HSE06 predicts that MgZrIrAl [F-43m] has a unit cell volume (Z = 4) of 262.6 Å³ and a volume per atom of 16.41 Å³.

r2SCAN gives monoclinic Ag3Zn8 [No. 12] a unit cell volume of 326.2 Å³, a number of formula units Z of 2 and a volume per atom of 14.83 Å³.

r²SCAN+U predicts that monoclinic La4CuCoO8 [No. 12] has a unit cell volume of 385.8 Å³ and a number of formula units Z of 2.

PBEsol predicts that tetragonal Mo2Ni4Al3Ga3 [No. 139] has a unit cell volume of 306.7 Å³, a number of atoms in the cell of 24 and a volume per atom of 12.78 Å³.

r²SCAN+rVV10 predicts that trigonal Na5SbF4 [No. 164] has a unit cell volume of 147.3 Å³ and a number of atoms in the cell of 10.

r2SCAN predicts that Al2WN3 [I4/mmm] has a unit cell volume of 110.3 Å³, a number of formula units Z of 2 and a volume per atom of 9.190 Å³.

PBEsol0 gives orthorhombic Pb2GeO4 [No. 70] a unit cell volume of 890.0 Å³ and a number of formula units Z of 8.

r²SCAN+U predicts that Magnéli phase V9O17 has a unit cell volume of 521.6 Å³, a number of formula units Z of 2 and a volume per atom of 10.03 Å³.

PET-OMAD-S (machine-learned potential) gives orthorhombic InBiGaAlSb4 [No. 40] a unit cell volume of 1071 Å³ and a number of atoms in the cell of 32.

GAM predicts that Hg2GeTe4 [I-4] has a unit cell volume of 524.9 Å³, a number of formula units Z of 2 and a volume per atom of 37.50 Å³.

PBEsol predicts that hexagonal BaFe2Al9 [No. 191] has a unit cell volume of 212.9 Å³ and a number of formula units Z of 1.

HSE06 gives rhombohedral MgPb3Se2Te2 [No. 160] a unit cell volume (hexagonal axes, Z = 3) of 711.7 Å³.

PBEsol gives trigonal PtNi2Cu [No. 156] a unit cell volume of 48.59 Å³ and a number of atoms in the cell of 4.

HISS+SOC predicts that tetragonal NaCu2VSe4 [No. 111] has a unit cell volume of 228.8 Å³ and a number of atoms in the cell of 8.

r2SCAN gives Mg2PtAg3O6 [C2/m] a unit cell volume (Z = 2) of 299.9 Å³.

EAM (force field) predicts that orthorhombic CoPd3Ni2 [No. 38] has a unit cell volume (Z = 2) of 158.8 Å³.

GFN1-xTB (tight binding) predicts that monoclinic Al2In2NP2As [No. 6] has a unit cell volume of 169.3 Å³, a number of formula units Z of 1 and a volume per atom of 21.16 Å³.

r²SCAN+rVV10 predicts that monoclinic Cd4In8Sn4AsP15 [No. 8] has a unit cell volume of 1633 Å³ and a number of atoms in the cell of 64.

r2SCAN gives orthorhombic TaNiSi [No. 62] a unit cell volume of 158.9 Å³, a number of formula units Z of 4 and a volume per atom of 13.24 Å³.

PET-OMAD-S (machine-learned potential) predicts that orthorhombic GaAl2N3 [No. 21] has a unit cell volume of 258.8 Å³ and a number of formula units Z of 4.

r²SCAN-L predicts that tetragonal Sr2Ni2GaGe [No. 99] has a unit cell volume of 134.7 Å³ and a number of atoms in the cell of 6.

HSE06 gives monoclinic CdHg2BeS4 [No. 8] a unit cell volume (Z = 2) of 358.6 Å³.

r2SCAN predicts that HfZr2Pt4Sb4 [I-42m] has a unit cell volume of 507.8 Å³ and a number of atoms in the cell of 22.

r²SCAN+rVV10 gives orthorhombic Ag3PS4 [No. 31] a unit cell volume (16 atoms) of 333.9 Å³.

LDA predicts that trigonal InAl3P3Sb [No. 156] has a unit cell volume of 186.2 Å³, a number of formula units Z of 1 and a volume per atom of 23.28 Å³.

r2SCAN gives orthorhombic Li3AlAs2 [No. 64] a unit cell volume (Z = 8) of 860.6 Å³.

r2SCAN gives monoclinic KBaLaTi3O9 [No. 8] a unit cell volume of 371.7 Å³ and a number of formula units Z of 2.

r²SCAN+rVV10 predicts that triclinic C11H11NO6 [No. 2] has a unit cell volume (Z = 2) of 520.3 Å³.

CHGNet 0.3.0 (machine-learned potential) predicts that westerveldite (FeAs) has a unit cell volume of 106.4 Å³, a number of formula units Z of 4 and a volume per atom of 13.30 Å³.

BLYP predicts that rhombohedral Na3Ag3SbAs [No. 160] has a unit cell volume (hexagonal axes) of 645.1 Å³ and a number of formula units Z of 3.

HSE06+D3(BJ) gives rhombohedral ZrSn2S6 [No. 148] a unit cell volume (hexagonal axes) of 592.0 Å³ and a number of formula units Z of 3.

r2SCAN gives cubic Ti3TaC4 [No. 221] a unit cell volume of 83.20 Å³ and a number of atoms in the cell of 8.